Calculations on LiScS₂ (P6̄m2) with PBEsol yield a unit cell volume of 81.72 Å³ and a number of formula units Z of 1.
Calculations on Ag₅Al₃ (Cmmm) with r²SCAN yield a unit cell volume (Z = 2) of 261.0 Å³.
Calculations on Pd₂Cu₅Ga (P4/mmm) with r²SCAN yield a unit cell volume of 101.3 Å³ and a number of formula units Z of 1.
Calculations on orthorhombic MnCoSi (Pnma) with MACE-MPA-0 (machine-learned potential) yield a unit cell volume (Z = 4) of 143.5 Å³.
With r²SCAN, we obtain for TaZnGaAl (I4̄m2) a unit cell volume (Z = 2) of 123.0 Å³.
Calculations on Ca₄MgIn₃ (R3̄m) with HSE06 yield a unit cell volume (hexagonal axes) of 699.1 Å³ and a number of atoms in the cell of 24.
Calculations on LiZrCoSi (F4̄3m) with r2SCAN-L yield a unit cell volume (16 atoms) of 210.7 Å³.
Calculations on GaSiS (P-3m1) with r2SCAN+rVV10 yield a unit cell volume (6 atoms) of 127.7 Å³ and a volume per atom of 21.28 Å³.
Calculations on NiB₄ (R3̄m) with r²SCAN yield a unit cell volume (hexagonal axes) of 109.0 Å³ and a number of atoms in the cell of 15.
With r2SCAN+rVV10, we obtain for KAgMgCl₆ (C2) a unit cell volume (Z = 2) of 487.8 Å³ and a volume per atom of 27.10 Å³.
With r2SCAN+D3(BJ), we obtain for SnPt₂STe₄Se (Cm) a unit cell volume of 464.0 Å³, a number of atoms in the cell of 18 and a volume per atom of 25.78 Å³.
Calculations on CsTiO₆I (P312) with MACE-MPA-0 (machine-learned potential) yield a unit cell volume of 166.2 Å³ and a number of formula units Z of 1.